* MoCrN (space group P4/nmm), on the lattice of NbCrN: PBEsol+DMFT electronic specific-heat coefficient γ 5.391 mJ/(mol K²)
* tetragonal Pd₄AuIn₃ (space group P4/mmm, tetragonal): r2SCAN energy above the convex hull 16 meV per atom, cohesive energy per atom 3.89 eV atom⁻¹, total density of states (TDOS) at EF 0.35 per eV per atom, bare Sommerfeld coefficient 6.64 mJ/(mol K²), theoretical density 11.78 g cm⁻³, DFT+SOC formation energy -0.508 eV atom⁻¹
* Hf3GeO8 (space group I-42m): r²SCAN, harmonic upper-to-lower edge frequency ratio of the lowest phonon band gap (r2SCAN, 1 if no gap) 1.01, r2SCAN ZPE 71.9 meV per atom, S_vib(298 K, r2SCAN) 223 J/(mol K)
* cubic CuCo₄GaS₈ (space group F4̄3m, cubic): r2SCAN vibrational entropy at 50 K 13 J/(mol K), vibrational entropy at 100 K 64 J/(mol K), vibrational entropy at 200 K 196 J/(mol K), vibrational entropy at 298 K 307 J/(mol K), vibrational entropy at 600 K 531 J/(mol K), vibrational entropy at 1000 K 704 J/(mol K)
* amorphous Fe51B32Co17: r2SCAN (remark: a learned potential made the glass) S_vib(300 K) 2.63 k_B per atom, zero-point vibrational energy (ZPVE) 56.4 meV per atom
* tetragonal RuAl₂ (space group I4/mmm, tetragonal): PBEsol+DMFT electronic specific-heat coefficient γ 0.669 mJ/(mol K²)
* a-Ge–Se–S (25 at.% Ge, 70 at.% Se and 5 at.% S): r²SCAN+rVV10 (remark: a learned potential made the glass) S_vib(300 K) 4.81 k_B per atom, zero-point vibrational energy (ZPVE) 29.2 meV per atom
* B11 TiAu (space group P4/nmm, tetragonal): PBEsol+DMFT electronic specific-heat coefficient γ 2.924 mJ/(mol K²)
* hexagonal Ca₃PtIn₅ (space group P6̄2m, hexagonal): r2SCAN energy above the convex hull 44 meV per atom, cohesive energy per atom 3.32 eV atom⁻¹, total density of states (TDOS) at EF 0.37 per eV per atom, bare Sommerfeld coefficient 7.74 mJ/(mol K²), theoretical density 6.52 g cm⁻³, DFT+SOC formation energy -0.664 eV atom⁻¹
* orthorhombic ZrTi₂N₄ (space group Cmcm, orthorhombic): PET-MAD, harmonic, at constant volume, on a structure that the potential relaxed and DFT didn't lattice specific heat Cv at 298 K (harmonic phonons, ML potential) 127.4 J/(mol K)
* tetragonal Mn₂FeZnC (space group P4/mmm, tetragonal): r2SCAN energy above the convex hull 38 meV per atom, cohesive energy per atom 4.09 eV atom⁻¹, total density of states (TDOS) at EF 0.36 per eV per atom, bare Sommerfeld coefficient 4.20 mJ/(mol K²), theoretical density 6.75 g cm⁻³
* monoclinic Nd₂HoIn₃Te₆ (space group C2/m, monoclinic): r²SCAN+rVV10 (remark: 4f levels left out) energy above the convex hull 38 meV per atom, total density of states (TDOS) at EF 0.02 per eV per atom, bare Sommerfeld coefficient 0.6 mJ/(mol K²), theoretical density 6.33 g cm⁻³, DFT+SOC formation energy -1.129 eV atom⁻¹
* orthorhombic Ni₄InSn₂Sb (space group Pmm2, orthorhombic), on the lattice of Au4InSn2Sb: PBEsol+DMFT (remark: doubtful: a control may not isolate what it is meant to, or may not be quite as described) electronic specific-heat coefficient γ 20.336 mJ/(mol K²)
* monoclinic LiBaBO₃ (space group P2₁/c, monoclinic): r2SCAN vibrational entropy at 50 K 9.6 J/(mol K), vibrational entropy at 100 K 33.6 J/(mol K), vibrational entropy at 200 K 79.2 J/(mol K), vibrational entropy at 298 K 117.0 J/(mol K), vibrational entropy at 600 K 199.2 J/(mol K), vibrational entropy at 1000 K 268.8 J/(mol K)
* MnPd6Au5 (space group Cmmm): r2SCAN energy above the convex hull 6 meV per atom, cohesive energy per atom 3.95 eV atom⁻¹, total density of states (TDOS) at EF 0.44 per eV per atom, bare Sommerfeld coefficient 12.6 mJ/(mol K²), theoretical density 14.56 g cm⁻³, DFT+SOC formation energy -0.215 eV atom⁻¹
* tetragonal ZrPd₂Pt₅ (space group I4/mmm, tetragonal): r2SCAN energy above the convex hull 0.0 meV per atom, cohesive energy per atom 5.88 eV atom⁻¹, total density of states (TDOS) at EF 1.07 per eV per atom, bare Sommerfeld coefficient 20.24 mJ/(mol K²), theoretical density 16.88 g cm⁻³, DFT+SOC formation energy -0.572 eV atom⁻¹